With DFT (PBEsol), we obtain for the Co-Rh-Fe-Ga compound CoRhFeGa in #47 a conventional cell volume (Z = 1) of 49.30 Å³.
Calculations on TiMo₅Ge₂ (titanium molybdenum germanide) in #115 with DFT (PBEsol) yield a conventional cell volume of 118.3 Å³, a number of formula units Z of 1 and a volume per atom of 14.79 Å³.
Calculations on Ag2In2SSe3 in C2 with optPBE-vdW yield a conventional cell volume (16 atoms) of 452.8 Å³.
With PET-OMAD-S (machine-learned potential), we obtain for Pb₄SSe₃ in #123 a conventional cell volume of 222.2 Å³, a number of formula units Z of 1 and a volume per atom of 27.78 Å³.
With r2SCAN meta-GGA, we obtain for La₂NpO₆ (lanthanum neptunium oxide) in #12 a conventional cell volume (Z = 2) of 259.4 Å³ and a volume per atom of 14.41 Å³.
Calculations on CsTlCu₂Cl₄ (cesium thallium copper chloride) in #23 with HSEsol+SOC yield a conventional cell volume (16 atoms) of 476.8 Å³.
Calculations on Y₂Co₂I (yttrium cobalt iodide) in #187 with r2SCAN meta-GGA yield a conventional cell volume of 117.5 Å³ and a number of formula units Z of 1.
With HISS, we obtain for cubic calcium metagermanate perovskite a conventional cell volume of 51.07 Å³ and a number of formula units Z of 1.
With r2SCAN meta-GGA, we obtain for MoZr₃O₈ (molybdenum zirconium oxide) in #21 a conventional cell volume (Z = 2) of 335.6 Å³.
With GAM, we obtain for the Hf-Zn-Al compound Hf₂ZnAl in #47 a conventional cell volume of 73.81 Å³ and a number of atoms in the cell of 4.
With r2SCAN meta-GGA, we obtain for the Ca-Y-Pt compound CaYPt₂ in #123 a conventional cell volume (4 atoms) of 84.56 Å³.
Calculations on GaAl₃Sb₄ (gallium aluminum antimonide) in #121 with r²SCAN+rVV10 yield a conventional cell volume of 464.2 Å³ and a number of formula units Z of 2.
Calculations on In₃Al₂SbTe₆ in #12 with r2SCAN meta-GGA yield a conventional cell volume of 718.5 Å³ and a number of atoms in the cell of 24.
With r²SCAN0, we obtain for antifluorite disodium telluride a conventional cell volume of 383.9 Å³ and a number of atoms in the cell of 12.
With r2SCAN meta-GGA, we obtain for Cs₃TlF₄ (cesium thallium fluoride) in #160 a conventional cell volume (hexagonal axes) of 633.0 Å³ and a number of formula units Z of 3.
With r2SCAN meta-GGA, we obtain for Mg2CrGa3 in Amm2 a conventional cell volume of 423.1 Å³ and a number of formula units Z of 4.
With r²SCAN+rVV10, we obtain for SbO₂(OH)·H₂O in #4 a conventional cell volume (16 atoms) of 134.4 Å³ and a volume per atom of 8.400 Å³.
Calculations on GaAl₂As₂Sb in #156 with DFT (PBEsol) yield a conventional cell volume of 148.9 Å³ and a number of atoms in the cell of 6.
With MACE-MPA-0+D3(BJ) (machine-learned potential), we obtain for YCuS2 in R-3m a conventional cell volume (hexagonal axes, 12 atoms) of 300.8 Å³.
With HSE06+D3, we obtain for CaHg₂Cd₂O₄(OH)Cl in #186 a conventional cell volume of 387.1 Å³, a number of formula units Z of 2 and a volume per atom of 16.13 Å³.
With DFT-LDA, we obtain for tin(IV) oxide in #12 a conventional cell volume of 249.1 Å³, a number of formula units Z of 6 and a volume per atom of 13.84 Å³.
With PET-OMat-S+D3(BJ) (machine-learned potential), we obtain for cadmium diphosphide in #98 a conventional cell volume of 263.5 Å³ and a number of atoms in the cell of 12.
With DFT (PBE), we obtain for the Sr-Au-Bi compound SrAuBi in #194 a conventional cell volume of 185.0 Å³ and a number of formula units Z of 2.
Calculations on Sr4RhPt in C2/c with DFT (PBEsol) yield a conventional cell volume of 746.9 Å³ and a number of formula units Z of 4.